Simulation summary

Q: What does MACE-MPA-0 (machine-learned potential) give for Ni3Cu4 in I4/mmm?
A: The cell volume (Z = 2) is 161.3 Å³.

Q: What does vdW-DF-cx give for antifluorite Rb2O in Fm-3m?
A: The volume of the conventional unit cell is 303.0 Å³ and the number of formula units Z is 4.